DFT results

compound & space group & theory & result \\
\hline
MgCo4P8O28 & P1 & r2SCAN+U & 24 component of the elastic stiffness tensor in Voigt notation 2.0 GPa; 25 component of the elastic stiffness tensor in Voigt notation 6.8 GPa; 26 component of the elastic stiffness tensor in Voigt notation 10.4 GPa; 34 component of the elastic stiffness tensor in Voigt notation 8.3 GPa; 35 component of the elastic stiffness tensor in Voigt notation 12.2 GPa; 36 component of the elastic stiffness tensor in Voigt notation 10.3 GPa \\
ScTaS4 & C2/m & r2SCAN+rVV10 & 11 component of the elastic stiffness tensor in Voigt notation 42.3 GPa; 12 component of the elastic stiffness tensor in Voigt notation 10.2 GPa; 13 component of the elastic stiffness tensor in Voigt notation 30.4 GPa; 22 component of the elastic stiffness tensor in Voigt notation 149 GPa; 23 component of the elastic stiffness tensor in Voigt notation 26.1 GPa; 33 component of the elastic stiffness tensor in Voigt notation 95.1 GPa \\
AuHf4C3 & P6_3/mmc & r²SCAN & 11 component of the elastic stiffness tensor in Voigt notation 390 GPa; 12 component of the elastic stiffness tensor in Voigt notation 103 GPa; 13 component of the elastic stiffness tensor in Voigt notation 117 GPa; 33 component of the elastic stiffness tensor in Voigt notation 300 GPa; 44 component of the elastic stiffness tensor in Voigt notation 68.6 GPa \\
SnMgP14 & Pnma & r²SCAN & 44 component of the elastic stiffness tensor in Voigt notation 16.6 GPa; 55 component of the elastic stiffness tensor in Voigt notation 11.1 GPa; 66 component of the elastic stiffness tensor in Voigt notation 4.8 GPa \\
Eu3Rh8B6 & Fmmm & r²SCAN & 11 component of the elastic stiffness tensor in Voigt notation 345 GPa; 12 component of the elastic stiffness tensor in Voigt notation 105 GPa; 13 component of the elastic stiffness tensor in Voigt notation 106 GPa; 22 component of the elastic stiffness tensor in Voigt notation 285 GPa; 23 component of the elastic stiffness tensor in Voigt notation 127 GPa; 33 component of the elastic stiffness tensor in Voigt notation 357 GPa \\
GaLa3C & C2/m & r²SCAN & 46 component of the elastic stiffness tensor in Voigt notation -2.0 GPa \\
Zn2HgTe3 & Cc & r2SCAN+rVV10 & 46 component of the elastic stiffness tensor in Voigt notation -7.3 GPa \\
Y2LaRb3Te6 & C2/m & r2SCAN+rVV10 & 44 component of the elastic stiffness tensor in Voigt notation 21.3 GPa; 55 component of the elastic stiffness tensor in Voigt notation 21.2 GPa; 66 component of the elastic stiffness tensor in Voigt notation 20.4 GPa; 15 component of the elastic stiffness tensor in Voigt notation -9.2 GPa; 25 component of the elastic stiffness tensor in Voigt notation 9.3 GPa; 35 component of the elastic stiffness tensor in Voigt notation 0.0 GPa \\
La8Co3Ru & Cm & r²SCAN & 46 component of the elastic stiffness tensor in Voigt notation 0.6 GPa \\
NaGaH3BP2O10 & C2/c & r²SCAN & 46 component of the elastic stiffness tensor in Voigt notation -6.7 GPa \\
zinc-blende silver iodide & - & r2SCAN+rVV10 and r2SCAN & 11 component of the elastic stiffness tensor in Voigt notation 35.0 GPa; 12 component of the elastic stiffness tensor in Voigt notation 31.0 GPa; 44 component of the elastic stiffness tensor in Voigt notation 6.4 GPa \\
Cu2La2O5 & P-1 & r²SCAN & 24 component of the elastic stiffness tensor in Voigt notation -5.8 GPa; 25 component of the elastic stiffness tensor in Voigt notation 10.5 GPa; 26 component of the elastic stiffness tensor in Voigt notation -0.6 GPa; 34 component of the elastic stiffness tensor in Voigt notation 6.4 GPa; 35 component of the elastic stiffness tensor in Voigt notation 16.4 GPa; 36 component of the elastic stiffness tensor in Voigt notation -3.7 GPa \\